DFT results

When the BiMnO5As (1 0 0) surface (P-1, triclinic) (top layer BiO, then O) is calculated with r²SCAN+U, the on-site magnetic moment μ of the outermost Mn atoms is 4.14 μ_B.
We ran r2SCAN on Fe2Se3 (C2/m) and found that its spin polarisation at the Fermi level is 47 %.
When Ga3AlN4 (Cm) is calculated with PBEsol, the lowest optical phonon frequency at Γ (imaginary shown as negative) is 108.9 cm⁻¹.
When InSr2SbP (P21/m, monoclinic) is calculated with r²SCAN+rVV10, the mean atoms-in-molecules (AIM) charge on Sr is 1.42 e, the mean atoms-in-molecules (AIM) charge on In is 0.11 e, the mean atoms-in-molecules (AIM) charge on Sb is -1.27 e and the mean atoms-in-molecules (AIM) charge on P is -1.68 e.